Computed values

When Sr2AlZrO6 (Fm-3m) is calculated with r²SCAN, the 11 component of the elastic stiffness tensor in Voigt notation is 299 GPa, the 12 component of the elastic stiffness tensor in Voigt notation is 98.0 GPa and the 44 component of the elastic stiffness tensor in Voigt notation is 82.9 GPa.

When Se-site F in Zn2TeSe (I-42d) is calculated with r2SCAN+rVV10 with HSE06 band edges, the zero-phonon line for electron capture in charge state 0 is 1.28 eV, the Franck–Condon shift for electron capture at charge 0 is 0.96 eV, the mean phonon energy of the q → q − 1 electron-capture transition with q = 0 is 15 meV, the S (Huang–Rhys, lower bound) for e⁻ capture at q = 0 is 65.8 and the classical electron capture barrier ΔEb (initial charge 0) is 0.03 eV.

We ran r2SCAN+rVV10 on Fe2NbTe3 (P21/m) and found that its N(EF) is 0.21 per eV per atom.

We ran a hydrogen-like model (on r2SCAN's band mass) on a Cu interstitial defect in Ag2Ga2Se3S (C2) (remark: a hydrogen-like estimate) and found that its EC − ED is 0.02 eV and its ionisation energy of the defect's deepest level with respect to the closer band edge is 0.02 eV.

We ran r2SCAN+rVV10 on P63mc Ru7B3(10-10) on I4/mmm Ba4As2O(001) (remark: this method failed a lab check: work of separation) and found that its work of separation W_sep is 1.99 J m-2.

When Cs2NbClI5 (I4mm) is calculated with PBEsol, the ΔHf is -1.3 eV/atom.

We ran r²SCAN on NbPd2 (Immm) (T/K = 600) and found that its phonon frequency below which 50% of the heat is carried is 105 1/cm and its phonon frequency below which 90% of the heat is carried is 167 1/cm.

When Pd2ZnAl6 (C2/m) is calculated with r²SCAN, the ΔHf is -0.4 eV/atom.